LuCI (C2/m, no. 12) was studied in r2SCAN+rVV10, where its lowest principal plasma energy equals 0.74 eV, its solar absorptance α_s (flat surface) equals 61 %, its negative of the ratio of the real to the imaginary part of the permittivity at 633 nm equals 0.00 and its 633 nm reflectivity equals 34 %.
Within r2SCAN, Y2In (P63/mmc) (wavelength: 633, thickness: 10) is found to have a lowest principal plasma energy of 2.34 eV, a 633 nm reflectivity of 49 %, a negative of the ratio of the real to the imaginary part of the permittivity at 633 nm of 0.00, a L* of 73, a CIE a* of 3 and a colour coordinate b* of 4.
Nb5Mo4Pd (P4/mmm) (wavelength: 633, thickness: 10) was studied in r2SCAN, where its lowest principal plasma energy equals 4.60 eV, its 633 nm reflectivity equals 66 %, its negative of the ratio of the real to the imaginary part of the permittivity at 633 nm equals 0.34, its L* equals 82, its CIE a* equals 3 and its colour coordinate b* equals 4.
CaLuPd (P-62m) (wavelength: 633, thickness: 10) was studied in PBE, where its lowest principal plasma energy equals 2.23 eV.
Within r2SCAN+rVV10, Ba2AlGeF2 (P63/mmc) is found to have a lowest principal plasma energy of 0.50 eV, a solar absorptance α_s (flat surface) of 70 %, a negative of the ratio of the real to the imaginary part of the permittivity at 633 nm of 0.00 and a 633 nm reflectivity of 27 %.
Within PBEsol, Zr2Pd (I4/mcm, no. 140) (wavelength: 633, thickness: 10) is found to have a lowest principal plasma energy of 3.16 eV, a 633 nm reflectivity of 67 %, a negative of the ratio of the real to the imaginary part of the permittivity at 633 nm of 0.49, a L* of 82, a CIE a* of 4 and a colour coordinate b* of 4.
Within r2SCAN, Li2CuAl (F-43m, no. 216) is found to have a lowest principal plasma energy of 7.93 eV, a solar absorptance α_s (flat surface) of 16 %, a negative of the ratio of the real to the imaginary part of the permittivity at 633 nm of 6.10, a 633 nm reflectivity of 92 %, a T_vis (daylight, 10 nm thick film) of 65 % and a reflectivity difference ΔR between polarisations at λ = 633 nm of 0 points.
half-Heusler MgNiSb was studied in r2SCAN, where its lowest principal plasma energy equals 5.88 eV, its solar absorptance α_s (flat surface) equals 45 %, its negative of the ratio of the real to the imaginary part of the permittivity at 555 nm equals 0.00, its 555 nm reflectivity equals 10 %, its T_vis (daylight, 10 nm thick film) equals 76 % and its reflectivity difference ΔR between polarisations at λ = 555 nm equals 0 points.
Within r2SCAN, WOBr2 (C2/m, no. 12) is found to have a lowest principal plasma energy of 0.50 eV, a solar absorptance α_s (flat surface) of 61 %, a negative of the ratio of the real to the imaginary part of the permittivity at 633 nm of 0.00, a 633 nm reflectivity of 39 % and a T_vis (daylight, 10 nm thick film) of 94 %.
ScAlB4 (P6/mmm, no. 191) (wavelength: 555, thickness: 10) was studied in PBEsol, where its lowest principal plasma energy equals 4.99 eV, its second-highest principal plasma energy divided by the highest equals 0.71, its width of the transparency window above the lowest plasmon equals 0.00 eV, its 555 nm reflectivity equals 27 %, its negative of the ratio of the real to the imaginary part of the permittivity at 555 nm equals 0.00 and its L* equals 60.
Li2BiSb (Fm-3m) (wavelength: 300, thickness: 10) was studied in r2SCAN, where its lowest principal plasma energy equals 9.57 eV, its energy E_pl of the lowest-lying plasmon equals 3.90 eV, its width of the transparency window above the lowest plasmon equals 0.07 eV, its 300 nm reflectivity equals 7 %, its negative of the ratio of the real to the imaginary part of the permittivity at 300 nm equals 0.00 and its L* equals 99.
Within PBE, Ca2PdIn (Fm-3m, no. 225) (wavelength: 633, thickness: 10) is found to have a lowest principal plasma energy of 5.91 eV, a 633 nm reflectivity of 41 %, a negative of the ratio of the real to the imaginary part of the permittivity at 633 nm of 0.43, a L* of 66, a CIE a* of 5 and a colour coordinate b* of -10.
Within r2SCAN+rVV10, LiSrPo3 (C2221) is found to have a lowest principal plasma energy of 0.62 eV, a solar absorptance α_s (flat surface) of 37 %, a negative of the ratio of the real to the imaginary part of the permittivity at 555 nm of 4.02, a 555 nm reflectivity of 68 %, a T_vis (daylight, 10 nm thick film) of 88 % and a reflectivity difference ΔR between polarisations at λ = 555 nm of 76 points.
Within PBEsol, Sr2Pt (Fm-3m) (wavelength: 633, thickness: 10) is found to have a lowest principal plasma energy of 1.58 eV, a width of the transparency window above the lowest plasmon of 0.00 eV, a 633 nm reflectivity of 67 %, a negative of the ratio of the real to the imaginary part of the permittivity at 633 nm of 0.83, a L* of 84 and a CIE a* of -13.
Within r2SCAN+rVV10, BaMgGeBi (I4/mmm, no. 139) is found to have a lowest principal plasma energy of 1.08 eV, a solar absorptance α_s (flat surface) of 43 %, a negative of the ratio of the real to the imaginary part of the permittivity at 555 nm of 0.00, a 555 nm reflectivity of 23 % and a reflectivity difference ΔR between polarisations at λ = 555 nm of 22 points.
Li9Cu5Si5 (I-4, no. 82) was studied in r2SCAN, where its lowest principal plasma energy equals 6.19 eV, its solar absorptance α_s (flat surface) equals 21 %, its negative of the ratio of the real to the imaginary part of the permittivity at 532 nm equals 3.56, its 532 nm reflectivity equals 80 %, its T_vis (daylight, 10 nm thick film) equals 79 % and its reflectivity difference ΔR between polarisations at λ = 532 nm equals 0 points.